Simulation summary

According to r2SCAN+rVV10, orthorhombic SiAsSe in Pnna, orthorhombic has a root-mean-square displacement of Si along one axis at 0 K of 0.050 Å, a root-mean-square displacement of As along one axis at 0 K of 0.043 Å and a root-mean-square displacement of Se along one axis at 0 K of 0.047 Å. According to DFT-r2SCAN, monoclinic BaLa(BO$_{3}$)$_{2}$ in C2/c, monoclinic has a root-mean-square displacement of Ba along one axis at 0 K of 0.043 Å, a root-mean-square displacement of La along one axis at 0 K of 0.039 Å, a root-mean-square displacement of B along one axis at 0 K of 0.058 Å and a root-mean-square displacement of O along one axis at 0 K of 0.068 Å. At the r2SCAN+U level, monoclinic Sm$_{2}$NiMnO$_{6}$ in P2$_{1}$/c, monoclinic shows a root-mean-square displacement of Sm along one axis at 0 K of 0.031 Å, a root-mean-square displacement of Ni along one axis at 0 K of 0.037 Å, a root-mean-square displacement of Mn along one axis at 0 K of 0.033 Å and a root-mean-square displacement of O along one axis at 0 K of 0.054 Å. According to DFT-r2SCAN, antiperovskite Nd3InN in Pm-3m has a root-mean-square displacement of Nd along one axis at 0 K of 0.037 Å, a root-mean-square displacement of In along one axis at 0 K of 0.041 Å and a root-mean-square displacement of N along one axis at 0 K of 0.059 Å.